Calculations on tetragonal Cr3CoRh4 [No. 139] with DFT-r2SCAN yield a number of 3d electrons per chromium atom in filled states of 4.9, a band center ε_3d − E_F of occupied Cr states of -2.07 eV, a number of 3d electrons per cobalt atom in filled states of 7.6, a band center ε_3d − E_F of occupied Co states of -3.13 eV, a number of 4d electrons per rhodium atom in filled states of 8.3 and a band center ε_4d − E_F of occupied Rh states of -2.93 eV. Calculations on tetragonal Zn4As2IBr [No. 82] (-0.8% isotropic strain within the (100) plane) with MACE-MPA-0 (machine-learned potential) yield an E(ε) − E(0) of 0.418 meV per atom and a mean in-plane stress (negative in compression) of -0.309 GPa. Calculations on the rhombohedral FrOsF6 (11-20) surface [No. 148] (film thickness 12.1 Å) with DFT-HSE06 yield a calculated energy gap of 3.52 eV. With r2SCAN+rVV10, we obtain for monoclinic KCeSiSe4 [No. 4] a V_zz(K) of 0.85 ×10²¹ V/m², an electric field gradient asymmetry η at the potassium nucleus of 0.37, an absolute value of eQV_zz/h at the potassium nucleus of 1.24 MHz, a highest pure quadrupole resonance frequency of potassium of 0.634 MHz, a V_zz(Si) of -0.82 ×10²¹ V/m² and an electric field gradient asymmetry η at the silicon nucleus of 0.56. Calculations on monoclinic BaSr5S6 [No. 12] with r2SCAN+rVV10 and r2SCAN yield a Fröhlich α (holes) of 2.52, a polaron binding energy E_p (holes) of 91 meV, a polaron-renormalized hole effective mass of 1.6 m₀ and an effective LO phonon energy ħω_LO of 35 meV. With r2SCAN+U, we obtain for yavapaiite (potassium iron(III) sulfate) a Curie-Weiss temperature θ_CW of -51 K. Calculations on electrons in Zn2TaN3 [Cmc21] with r2SCAN + spin-orbit coupling yield a Seebeck coefficient at 300 K and a carrier concentration of 1e+18 cm⁻³ of -476 uV/K, a Seebeck coefficient at 300 K and a carrier concentration of 1e+19 cm⁻³ of -281 uV/K, a Seebeck coefficient at 300 K and a carrier concentration of 1e+20 cm⁻³ of -113 uV/K and a Seebeck coefficient at 300 K and a carrier concentration of 1e+21 cm⁻³ of -49 uV/K. Calculations on tetragonal AgAlSiS4 [No. 82] (300 K) with DFT-r2SCAN yield a third-order force as a percentage of the second-order force for classical thermal displacements of 17, a percent 4-phonon contribution to τ⁻¹ of heat-carrying phonons of 16 and a percentage contribution of tunneling to thermal conductivity of 5. With DFT-HSE06, we obtain for tetragonal LuCo2Ge2 [No. 139] (under uniaxial strain of +1.5% in the [001] direction) a calculated energy gap of 0.00 eV. With DFT-PBEsol, we obtain for Cu4Hg2SiGeS4Se4 [P1] (-2.4% biaxial strain in the (010) plane, other dimensions held) (remark: doubtful: the gap is so narrow that the bands may be crossed or inverted) a calculated minimum direct energy gap of 0.121 eV. With DFT-HSE06, we obtain for Zn3HgS3Se [Amm2] a density of 5.359 g/cm3, a mean nearest-neighbour distance of 2.387 angstrom, a lattice parameter a of 3.961 angstrom, a unit-cell edge length b of 7.947 angstrom, a lattice parameter c of 11.26 angstrom and an average distance from Zn to its 4 nearest neighbors of 2.399 angstrom. Calculations on a vertical WTeSe/GeSe heterostructure of monolayers with r2SCAN+rVV10 yield a binding energy per unit area of 19.62 meV/Å^2, a d_interlayer of 3.35 angstrom and an interlayer dipole step of -0.041 eV. With r2SCAN+rVV10, we obtain for tetragonal Pb2Cu(OH)2Br3 [No. 142] an E_f of -1.03 eV/atom. With DFT-r2SCAN, we obtain for cubic Nb3Al2C [No. 213] a V_zz(Nb) of -15.2 ×10²¹ V/m², an electric field gradient asymmetry η at the niobium nucleus of 0.92, an absolute value of eQV_zz/h at the niobium nucleus of 118 MHz, a highest pure quadrupole resonance frequency of niobium of 18.2 MHz, a V_zz(Al) of -1.24 ×10²¹ V/m² and an electric field gradient asymmetry η at the aluminum nucleus of 0.00. With DFT-r2SCAN, we obtain for triclinic Cu5O4(PO4)2 [No. 2] a Curie-Weiss temperature θ_CW of -92 K. Calculations on orthorhombic HfCr2 [No. 63] with DFT-r2SCAN yield a N(E_F) with SOC of 0.64 per eV per atom and an E_coh with spin-orbit coupling of 4.24 eV/atom.